BEEF-vdW gives ZrTaCo4 (space group F-43m) a total magnetic moment of 1.63 μB per formula unit.
r²SCAN gives Li7Sc2U2N8 (space group I4/mmm) a total magnetic moment per formula unit of 0.83 μB.
LDA predicts that CoCuAl (space group F-43m) has a total magnetic moment of 0.00 μB/formula unit.
PBE gives Ca2NiZn6 (space group R-3m) a magnetic moment of 0.00 μB/formula unit.
r2SCAN+rVV10 predicts that La2CoTiS5 (space group P21/c) has a magnetic moment of 0.00 μB per formula unit.
r2SCAN+U+rVV10 gives TlMoCl6 (space group R-3) a magnetic moment of 0.00 μB per formula unit.
r²SCAN predicts that Mg2Co3MnS8 (space group R-3m) has a magnetic moment per formula unit of 3.93 μB.
r²SCAN gives CaCrTeO6 (space group P-31c) a total magnetic moment per formula unit of 0.00 μB.